Calculated properties

r2SCAN+U gives SnMo(PO4)2 in C2/m, No. 12 a Vzz(P) of -3.02 ×10²¹ V/m² and a P quadrupolar asymmetry parameter ηQ of 0.32.
r2SCAN predicts that Ag3ZnIn in P-1, No. 2 has a modulus of rigidity of 27 GPa and a modulus of elasticity of 73 GPa.